DFT results

Formula, Symmetry, Case, Functional, Compression modulus [GPa], experimental value
Ca2ScWO6, C2/m, -, r2SCAN+U, 168, -
Sr3Ti2NbO9, P-3m1, -, r2SCAN+U, 186, -
Ta4CuGa, I422, -, MACE-MPA-0 (machine-learned potential), 184, -
K2TeO2F4, I4/m, -, DFT-r2SCAN, 18, -
Ca3CuGa3Sn2, P-62m, -, DFT-r2SCAN, 54, -
CaNi3ZnC, P6/mmm, -, DFT-r2SCAN, 137, -
hcp gadolinium, -, -, r2SCAN0, 39, "bulk modulus = 38.3 GPa (298 K, isothermal)"
Sr2CrVO6, Fm-3m, -, r2SCAN+U, 185, -
SrPtF6, R-3m, -, DFT-r2SCAN, 66, -
Ir5RhAl6, Cmmm, -, SevenNet-0 (machine-learned potential), 229, -
TlCu3Sc2S5, Cmcm, -, DFT-r2SCAN, 73, -
Ti3WIr2, Cmmm, -, DFT-r2SCAN, 233, -
LiNiO2, C2/m, -, r2SCAN+U, 136, -
Hf2VN3, Immm, -, DFT-PBEsol, 265, -
WHg7As8P8, P1, -, r2SCAN+rVV10, 41, -
CaSb2F12, P-1, -, r2SCAN+rVV10, 20, -
Y3Se, R-3m, -, r2SCAN+rVV10, 54, -
L12 Zr3Al, -, -, DFT-r2SCAN, 102, -
Sc3RhSi3, C2/m, -, DFT-r2SCAN, 122, -
Heusler NbNi2Sn, -, -, N12, 184, -
Ti6AlSn, P-6m2, -, DFT-r2SCAN, 124, -
Sr2PdZn4Ga3, P-4m2, -, DFT-r2SCAN, 64, -
V4WRh, C2/m, -, DFT-r2SCAN, 238, -
wurtzite-stannite silver zinc tin sulfide, -, -, r2SCAN+rVV10, 64, -
C2H8NNaO6P2, P-1, -, r2SCAN+rVV10, 29, -
V2Fe3Zn, P4/mmm, -, DFT-r2SCAN, 131, -
PdNiAgIn2, P3m1, -, MACE-MPA-0 (machine-learned potential), 87, -
TiWCr4, F-43m, -, DFT-r2SCAN, 256, -
CsCl-type IrGa, -, -, DFT-r2SCAN, 246, -
Zn2Si2PSb2As, P1, "P1 ordered phase, 50% dissimilar pairs", PET-MAD-S 1.6 (machine-learned potential), 62, -
Li2MgI4, Cmmm, -, PET-OMAD-S+D3(BJ) (machine-learned potential), 23, -
C10H10CaO8S2, P-1, -, r2SCAN+rVV10, 27, -